First-principles data

According to DFT (r2SCAN), the 119Sn nuclear gamma resonance (NGR) spectrum of Ba3Zn2Sn3 [Cmcm, #63] has a site-averaged isomer shift δIS (CaSnO3 or SnO2 reference) of 1.94 mm/s.
At the r2SCAN+rVV10 level, the 119Sn nuclear gamma resonance (NGR) spectrum of BiSn3S6 [P2_1/m, #11] shows a site-averaged isomer shift δIS (CaSnO3 or SnO2 reference) of 2.42 mm/s.
According to DFT (r2SCAN), the 119Sn nuclear gamma resonance (NGR) spectrum of Dy3Ag4Sn4 [Immm, #71] has a site-averaged isomer shift δIS (CaSnO3 or SnO2 reference) of 1.71 mm/s.
According to DFT (r2SCAN), the 119Sn nuclear gamma resonance (NGR) spectrum of Y3PdSn2 [Pnma, #62] has a site-averaged isomer shift δIS (CaSnO3 or SnO2 reference) of 1.73 mm/s.
According to DFT (r2SCAN), the 119Sn Mössbauer spectrum of Ba2Y3Sn4 [P21/c] has a site-averaged isomer shift δIS (CaSnO3 or SnO2 reference) of 1.88 mm/s.